Computed values

## BaSrSb (F-43m)
r2SCAN+rVV10 results
interband ε2 (0.5 eV): 0.22
interband ε2 (0.75 eV): 0.10
interband ε2 (1 eV): 0.74
interband ε2 (1.25 eV): 4.0
interband ε2 (1.5 eV): 5.1
interband ε2 (2 eV): 2.1

## RhTi$_{6}$N$_{4}$ (Cmcm)
r²SCAN results
interband ε2 (3 eV): 11
interband ε2 (5 eV): 8.2